Calculated properties

At the r²SCAN level, Ni2In-type SrF2 shows a closest Sr–F contact distance of 2.38 Å.

At the r²SCAN level, Ba6Si (Pbcm) shows a mass density of 3.60 g cm⁻³, a cohesive energy Ec of 2.58 eV per atom and a DOS(EF) of 0.83 per eV per atom.

At the r2SCAN + spin-orbit coupling level, holes in the valence band of ZrBiAgS4 (Imma, No. 74) (remark: The undoped crystal's own electrons and holes change the coefficient by 10 μV/K or more up to 10¹⁸ per cm³ at 900 K, and the second set's often at heavier doping and lower temperature too. Those values hang on the gap, and on giving electrons and holes the same relaxation time. r2SCAN usually makes a gap too narrow. HSE06 gives these bands a gap of 1.32 eV) shows a thermoelectric power at 300 K and a carrier density of 1e+18 cm⁻³ of 498 μV K⁻¹, a thermoelectric power at 300 K and a carrier density of 1e+19 cm⁻³ of 307 μV K⁻¹, a thermoelectric power at 300 K and a carrier density of 1e+20 cm⁻³ of 144 μV K⁻¹ and a thermoelectric power at 300 K and a carrier density of 1e+21 cm⁻³ of 35 μV K⁻¹.

At the r2SCAN+rVV10 level, Na(110)/Al-terminated Ti2AlN(0001) (211 MAX type) shows an interface separation energy of 0.87 J m⁻², a W_adh (upper limit 2 × metal surface energy) of 0.53 J m⁻², a contact angle of 0 ° and a separation between the metal and substrate slabs of 2.75 Å.

At the r²SCAN level, VO5As (C2, No. 5) shows a formation energy of -1.9 eV per atom.

According to r²SCAN, interstitial Ge diffusion in diamond-cubic C (q=0, unpaired electrons: 2) (remark: If the spin changes on the way, to 0 unpaired electrons, the barrier in r2SCAN could be as low as 7.22 eV, or lower if opposite spins part; If the spin changes on the way, to 0 unpaired electrons, the barrier in HSE06 could be as low as 7.20 eV, or lower if opposite spins part) has a 3D migration barrier of 7.82 eV.

According to r2SCAN + spin-orbit coupling, electrons in Bi2Mo3O12 (P21/c) has a thermoelectric power at 900 K and a carrier density of 1e+18 cm⁻³ of -753 μV K⁻¹, a thermoelectric power at 900 K and a carrier density of 1e+19 cm⁻³ of -554 μV K⁻¹, a thermoelectric power at 900 K and a carrier density of 1e+20 cm⁻³ of -356 μV K⁻¹ and a thermoelectric power at 900 K and a carrier density of 1e+21 cm⁻³ of -161 μV K⁻¹.

At the r²SCAN level, GaSrSbO (P63mc, No. 186) shows an average electron effective mass of 0.28 m₀.

According to r2SCAN+U, NpNaRb2Br6 (P21/c, No. 14) has a mean Bader charge on rubidium atoms of 0.87 e, a mean Bader charge on sodium atoms of 0.88 e, a mean Bader charge on neptunium atoms of 1.99 e and a mean Bader charge on bromine atoms of -0.77 e.

At the r2SCAN+U level, K2UCl6 (P-1) shows a hole effective mass at 3° from the a axis of 25 m₀.

At the r2SCAN+rVV10 level, C13H14Cl2F6N3P (P-1, No. 2) shows a Vzz(P) of -0.52 ×10²¹ V/m² and an asymmetry parameter η of the P EFG tensor of 0.10.

According to r2SCAN+rVV10, RuLa5Te2 (Pbam, No. 55) has a DOS at EF of 0.66 per eV per atom.